Calculated properties

1. CaCu5Al2 (Immm): DFT-r2SCAN orbital-resolved DOS at EF for Ca 3d (eV⁻¹ per Ca atom) 0.48, orbital-resolved DOS at EF for Cu 3d (eV⁻¹ per Cu atom) 0.097, orbital-resolved DOS at EF for Al 3p (eV⁻¹ per Al atom) 0.56
2. amorphous 59.3ZnO-23.5Al2O3-17.3SnO2 (mol%): DFT-r2SCAN (remark: a learned potential made the glass) ε(0) 12.070
3. Nb3B4 (#71): DFT-r2SCAN Nb phonon band center 231 cm^-1, B phonon band center 583 cm^-1
4. Hf2ZnSi (110) surface (#11), 8.9 Å slab: r2SCAN+SOC D(E) averaged from about 0.2 eV below to about 0.2 eV above EF 0.650 states/eV per atom
5. Mg0.633Zn0.367SiAs2 (#122), random mixed crystal: DFT-r2SCAN mean atomic volume 23 Å3/atom
6. I41/amd TiO2(112) on Pm-3m SrTiO3(100): r2SCAN+rVV10 with HSE06 band edges valence band step from SrTiO3 to TiO2 -0.332 eV, conduction band step from SrTiO3 to TiO2 -0.0753 eV; vs lab value: the interface of SrTiO3 with TiO2 (anatase): valence band offset = 0.2 eV (TiO2's edge is the higher)
7. CaPtAuAl5 (#44): DFT-r2SCAN calculated bandgap energy 0.0 eV
8. BiSbSe2Te (#11): vdW-DF-cx reciprocal of the direction-averaged inverse hole effective mass 0.134 m₀
9. RbHg2S2Br (#11): r2SCAN+rVV10 hull distance 84 meV per atom, atomisation energy per atom 2.40 eV per atom, crystallographic density Dx 5.23 g cm⁻³, E_form (SOC) -0.744 eV per atom
10. AgIn5Hf2(BO3)8 (#2), neutral oxygen vacancy (VO): DFT-r2SCAN net moment change per monovacancy (ΔM_vac) 0.00 Bohr magnetons
11. Rb2PbSe2O8 (R-3m): GW (G0W0 from HSE06) calculated bandgap energy 6.6 eV
12. LaPtSbO6 (#149): DFT-HSE06 calculated bandgap energy 4.1 eV
13. Li8ThSe6 (#148): DFT-r2SCAN average Bader volume of Li 3.9 Å3, average Bader volume of Th 21.6 Å3, average Bader volume of Se 42.5 Å3
14. wurtzite-derived zinc silicon nitride, electron transport: HSE06+SOC thermoelectric power at 900 K and a carrier density of 1e+18 cm⁻³ -502 μV K⁻¹, thermoelectric power at 900 K and a carrier density of 1e+19 cm⁻³ -307 μV K⁻¹, thermoelectric power at 900 K and a carrier density of 1e+20 cm⁻³ -132 μV K⁻¹
15. Hf2NbGa (#123): DFT-r2SCAN R(450 nm) 49 %, R(550 nm) 48 %, R(633 nm) 51 %, R(650 nm) 52 %
16. Cu2Mg3(AsO4)3 (#15): DFT-r2SCAN density of states effective mass for electrons 15 m₀, Nc at 300 K 1.5e+21 per cm³, energy of the next same-spin conduction band above the lowest conduction band 1.42 eV, effective mass of holes 3.5 m₀, m*_DOS,h 7.7 m₀, effective density of states for holes at T = 300 K 5.3e+20 per cm³
17. Zr3Ti2Ag (#123): DFT-PBEsol D(E) averaged from about 0.4 eV below to about 0.4 eV above EF 1.116 states/eV per atom
18. Fe7Co (R-3m), (10-11) surface, ending in Fe over Fe, Fe and Co and, on the other side, ending in Fe over Fe, Fe, Fe and Co: DFT-r2SCAN mean E_surf 2.71 J/m², half the trace of the mean surface stress tensor (tensile positive) 2.5 N/m
19. Eu2Pt2In (#15): DFT-r2SCAN elastic constant C11 115 GPa, elastic constant C12 52.7 GPa, elastic constant C13 63.9 GPa, elastic constant C22 111 GPa, elastic constant C23 57.4 GPa, elastic constant C33 121 GPa
20. Ni5ZnB2 (#71): DFT-r2SCAN bulk modulus 199 GPa
21. CaLaPdZn2 (Imm2), +1.2% biaxial strain in the (100) plane: DFT-PBEsol (remark: without LO-TO splitting) highest phonon wavenumber at q = 0 (without LO–TO splitting) 220 cm^-1
22. GaS (R3m), (11-20) surface: r2SCAN+D4 specific surface energy 1.0 J/m²
23. PbNi(SeO3)2 (Cmc21): r2SCAN+U hull distance 6 meV per atom, crystallographic density Dx 5.94 g cm⁻³, E_form (SOC) -1.113 eV per atom; vs lab value: PbNi(SeO3)2 (α, orthorhombic): density = 6.337 g/cm³ (single crystal, calculated from X-ray cell)
24. La5Sn2Ge (Pbam), (010) surface: r2SCAN+rVV10 specific surface energy 1.0 J/m²